DFT results

rhombohedral La3MoO6 (space group R-3, rhombohedral) | DFT (PBEsol) (remark: not the ground state) | cell volume (hexagonal axes) 944.5 Å³ | number of formula units Z 6 | volume per atom 15.74 Å³
Hf6ZrC7 (space group R-3m) | DFT (r2SCAN) | conventional cell volume (hexagonal axes) 526.2 Å³ | number of formula units Z 3
Fe2P-type Pd2Si | DFT (PBEsol) | conventional cell volume 124.8 Å³ | number of formula units Z 3 | volume per atom 13.87 Å³
orthorhombic BaZrTi2O7 (space group Imma, orthorhombic) | DFT (r2SCAN) | conventional cell volume 543.4 Å³ | number of formula units Z 4
monoclinic Nb2O5 (space group C2/c, monoclinic) | DFT (r2SCAN) | volume of the conventional unit cell (Z = 8) 781.8 Å³ | volume per atom 13.96 Å³
trigonal Pt2Ni (space group P-3m1, trigonal) | SOGGA11 | cell volume (3 atoms) 42.65 Å³
B2NAs (space group P-6m2) | rev-vdW-DF2 | conventional cell volume (4 atoms) 58.30 Å³
orthorhombic LiBaSb (space group Pnma, orthorhombic) | DFT (PBE) | volume of the conventional unit cell 371.6 Å³ | number of formula units Z 4 | volume per atom 30.97 Å³